Calculated properties

zinc-blende AlAs | AFQMC | bulk modulus B0: 79 GPa [expt.: bulk modulus = 77 GPa (zincblende)]
AuTi₃C (space group Pm3̄m, No. 221) | DFT-r2SCAN | ε2^inter(3 eV): 21 | ε2^inter(5 eV): 8.2
SnPbAg₂F₈ (space group P2/m, No. 10) | r2SCAN shifted to the HSE06 gap | long-wavelength refractive index: 1.66 | optical dielectric constant: 2.74 | refractive index at 589 nm: 1.68 | long-wavelength Δn: 0.027 | 589 nm birefringence: 0.027 | reciprocal dispersive power: 39
TlCa₃ (space group Fm3̄m, No. 225), (111)-oriented surface, half a layer of Ca termination above Ca and Tl | DFT-r2SCAN | mean in-plane tensile surface stress: 1.7 N/m